First-principles data

We ran r2SCAN meta-GGA on TbB6 in Pm-3m and found that its spectral reflectance R(λ) at 450 nm is 26 %, its spectral reflectance R(λ) at 550 nm is 12 %, its spectral reflectance R(λ) at 633 nm is 16 % and its spectral reflectance R(λ) at 650 nm is 37 %.
We ran optB88-vdW on Br$_{2}$HK in I4/mcm and found that its elastic constant C$_{13}$ is 12.90 GPa, its elastic constant C$_{33}$ is 23.99 GPa, its elastic constant C$_{44}$ is 5.82 GPa, its Voigt-Reuss-Hill Poisson ratio ν$_{VRH}$ is 0.313, its longitudinal acoustic velocity (polycrystalline average) is 3.178 km/s and its isotropic aggregate V$_{S}$ is 1.658 km/s.
We ran HSE06 hybrid DFT on the lithium tungsten oxide LiWO$_{3}$ in C2/m and found that its calculated min. direct gap is 2.32 eV and its calculated band gap with SOC is 2.22 eV.
When Cu2Ag3Au3 in Immm is calculated with r2SCAN meta-GGA, the absorption cross section per particle volume (C$_{abs}$/V) for a small sphere immersed in water, 400 to 700 nm is 34 μm²/μm³ and the absorption cross section per particle volume (C$_{abs}$/V) for a small sphere immersed in water, 700 to 1350 nm is 0.91 μm²/μm³.
When ZnTa2S6 in P42/mnm is calculated with DFT (PBEsol), the lowest optical phonon frequency at Γ (imaginary shown as negative) is 10.63 cm^-1.
When the hafnium molybdenum arsenide HfMoAs$_{4}$ in Cm is calculated with r2SCAN meta-GGA, the ε$_{2}$^inter(0.5 eV) is 24, the ε$_{2}$^inter(0.75 eV) is 19, the ε$_{2}$^inter(1 eV) is 16, the ε$_{2}$^inter(1.25 eV) is 15, the ε$_{2}$^inter(1.5 eV) is 17 and the ε$_{2}$^inter(2 eV) is 22.
We ran r2SCAN+rVV10 with HSE06 band edges on a film of orthorhombic yttrium fluoride (101) on orthorhombic bismuth trifluoride (101) and found that its ΔE$_{v}$ (YF$_{3}$ relative to BiF$_{3}$) is -1.42 eV and its ΔE$_{c}$ (YF$_{3}$ relative to BiF$_{3}$) is 3.13 eV.
We ran r2SCAN with HSE06 band edges on As on Si's site in Zn2GeSiP4 in I-4 (in the growth that favours it most) and found that its formation energy E$_{f}$ of the defect with charge +1 for a Fermi level at the top of the valence band is 0.15 eV, its formation energy E$_{f}$ of the defect with charge 0 for a Fermi level at the top of the valence band is 1.54 eV and its formation energy E$_{f}$ of the defect with charge -1 for a Fermi level at the top of the valence band is 3.34 eV.